Computed values

HfZr2FeCu2Al3 in Amm2 by DFT (r2SCAN) → formation enthalpy -0.4 eV atom⁻¹
trigonal Nb₂WMoC₄ in P3m1 by PET-OMat-S (machine-learned potential) → formation enthalpy -0.2 eV atom⁻¹